Computed values

| Formula | Space group | Functional | Root-mean-square displacement of Mo along one axis at 0 K [angstrom] | Root-mean-square displacement of C along one axis at 0 K [angstrom] |
|---|---|---|---|---|
| gamma-MoC | P-6m2 | DFT (r2SCAN) | 0.026 | 0.050 |